Simulation summary

Within HSE, a (11-20) slab of ZnO (zinc(II) oxide) (space group R3m) (9.7 Å film) is found to have a calculated energy gap of 2.83 eV. In the lab, bulk ZnO (phase not stated) shows a band gap of 3.4 eV (bulk, experimental value). Within HSE06@PBE, ordered Hf0.5Zr0.5O2 (space group P-4m2) is found to have a calculated energy gap of 6.29 eV. Within GAM, Ge2LaMnPd (space group I-4m2) is found to have a magnetization M of 0.84 μ_B/atom. Within r²SCAN, U2NpN6 (space group C2/m) is found to have a magnetization M of 0.11 μ_B/atom. Within MACE-MPA-0 (machine-learned potential), O8Zn6Zr (space group Fm-3m) is found to have a Hill-averaged shear modulus G_H of 43.99 GPa, a polycrystalline Young's modulus (Hill) of 119.1 GPa, a C11 of 168.7 GPa, a C12 of 118.6 GPa, a C44 of 64.08 GPa and a Hill-averaged Poisson ratio of 0.353. Within r²SCAN+U, KMnFeO4 (space group P21/m) is found to have a mass density of 3.77 g cm⁻³ and a decomposition energy (negative if stable) of 8 meV atom⁻¹. A Ga(V)[0] center (site 1 of 2) in Ga2RuV5 (space group P-4m2) (32-atom cell) was studied in GGA-PBEsol, where its mean density of states in a window of roughly ±0.4 eV centred on E_F equals 0.880 states/eV per atom. Within r²SCAN, Li2SbBS4 (space group Pmn21) is found to have a mean atomic volume of 19.0 Å³/atom. A H(i) center in K2NiF4-type barium orthostannate was studied in DD-RSH-CAM, where its (+/-) CTL above the VBM equals 4.48 eV and its (+/-) CTL below the CBM equals 1.25 eV. AcF4Tl (space group I41/amd) was studied in r²SCAN, where its m_e* (∥ ab) equals 0.67 m_0 and its electron effective mass along [001] equals 1.0 m_0. Within r²SCAN, Cl3K2N3O5Ru (space group P21/m) is found to have a stiffness coefficient c46 of -4.9 GPa. Within r²SCAN, BaP2Ru2 (space group I4/mmm) is found to have a barium 5p occupation number per atom of 6.0, a mean energy of the filled barium 5p states measured from the Fermi level of -13.94 eV, a ruthenium 4d occupation number per atom of 7.5, a mean energy of the filled ruthenium 4d states measured from the Fermi level of -2.90 eV, a phosphorus 3p occupation number per atom of 3.7 and a mean energy of the filled phosphorus 3p states measured from the Fermi level of -4.33 eV. Within rSCAN, ordered In0.75Ga0.25S (space group Cm) is found to have a calculated smallest valence-to-conduction band gap at the same k-point of 1.238 eV. Within r²SCAN, Al3Ru2 (space group I4/mmm) is found to have an ω_p of 4.40 eV, a root mean square (RMS) electron velocity on the Fermi surface of 6.54 ×10⁵ m/s, an electrical resistivity times electron MFP of 16.9 ×10⁻¹⁶ Ω m², a smallest principal plasma frequency of 3.05 eV, a plasma frequency along the direction where it is highest of 4.94 eV and a ρλ along the most favorable axis of 13.8 ×10⁻¹⁶ Ω m². A (21-1) slab of Gd3O24Y13 (space group C2) (terminated by 3 O over 3 O, 3 O, 3 O and Gd2Y4, from the bulk band edges) was studied in HSE, where its surface electron affinity (EA) equals 1.26 eV. The (110) surface of RuPtZnAl (space group F-43m) (4.2 Å film) was studied in HSE, where its calculated energy gap equals 0.00 eV. AgBi3S6 (space group P-1) (-1.6% uniaxial strain along [010]) was studied in optPBE-vdW, where its E_strained − E_unstrained equals 1.280 meV atom⁻¹ and its tension-positive uniaxial stress equals -1.005 GPa. Within r²SCAN+rVV10, C14H40N6O16 (space group P-1) is found to have an average C Bader charge of 0.91 e, an average H Bader charge of 0.36 e, an average O Bader charge of -1.27 e and an average N Bader charge of -1.17 e. Within SevenNet-l3i5 (machine-learned potential), Mo4Nb2Ru (space group R3m) is found to have a K_0 of 227 GPa. Within r²SCAN, cotunnite-type thoria is found to have a V_zz at the Th nucleus of -18.1 ×10²¹ V/m², an asymmetry parameter of the electric field gradient at Th of 0.54, a size of the Th NMR quadrupolar coupling C_Q of 1361 MHz and a highest zero-field quadrupole resonance frequency of the Th nuclei of 389 MHz. Within r²SCAN+rVV10 shifted to the HSE06 gap, ordered Ba0.2Ca0.8Te (space group C2/m) is found to have a n_b(589 nm) of 2.61, a n(589 nm) at 54° from the a axis of 2.61 and a 589 nm refractive index for polarization 24° off the c-axis of 2.62. Within r²SCAN, As2MnRu (space group Pmn21) is found to have a mean atomic volume of 15.7 Å³/atom. Within r²SCAN+rVV10 with HSE06 band edges, a Nd(Cd) center in AgCdCuGeSe4 (space group I-4) (in the growth that favours it most) is found to have a formation energy ΔE_f with the Fermi level at the center of the bandgap of 1.28 eV. HfZrCo2Ir2Zn2 (space group P-4m2) was studied in r²SCAN, where its 5d-projected local density of states at the Fermi level per eV per hafnium atom equals 0.34, its 4d-projected local density of states at the Fermi level per eV per zirconium atom equals 0.33, its 3d-projected local density of states at the Fermi level per eV per cobalt atom equals 0.36, its 5d-projected local density of states at the Fermi level per eV per iridium atom equals 0.22 and its 3d-projected local density of states at the Fermi level per eV per zinc atom equals 0.010. Ga3Rh (space group P42/mnm) was studied in r²SCAN (remark: has imaginary modes; without LO-TO splitting), where its highest optical phonon frequency at Γ equals 301 cm^-1. Within r²SCAN+rVV10 and r²SCAN, HfSe6Zr2 (space group P-3m1) is found to have a Froehlich coupling parameter of the electron polaron of 1.26, a polaron binding energy for electrons of 33 meV, a polaron effective mass m*_p (electron) of 0.71 m_0, an α_h of 1.45, an E_bind of the hole polaron of 40 meV and a mean LO phonon frequency ω_LO of 26 meV. Within HSE, SrRhInSn (space group R3m) is found to have a calculated energy gap of 0.00 eV. Within r²SCAN+rVV10, a (11-1) slab of K3S11Ta2 (space group C2/c) (terminated by KS over KS and S) is found to have a half the trace of the surface stress tensor (tensile positive) of 0.0 N/m. Within r²SCAN+rVV10, Cl6SnTi (space group C2/m) is found to have a minimum Ti–Cl interatomic distance of 2.34 Å and a minimum Sn–Cl interatomic distance of 2.77 Å. Ta2MoWN2 (space group P21/m) (2 + 2 superlattice) was studied in r²SCAN, where its mass density equals 14.90 g cm⁻³, its mean distance to the closest neighbouring atom equals 2.197 Å, its unit-cell parameter a equals 6.167 Å, its b lattice parameter equals 3.084 Å, its lattice parameter c equals 7.848 Å and its lattice angle β of the conventional cell equals 90.00 deg. A V(Ca) center in orthorhombic CaGe2O5 (in the growth that favours it most) was studied in r²SCAN with HSE06 band edges, where its formation energy E_f of the defect with charge -2 for a Fermi level at the top of the valence band equals 8.23 eV. Fe3Ni2Pd (space group Cmmm) was studied in r²SCAN + spin-orbit coupling, where its orbital moment per Ni atom (M ∥ c) equals 0.040 μB and its orbital moment μ_L of Ni for spins parallel to the a axis equals 0.042 μB.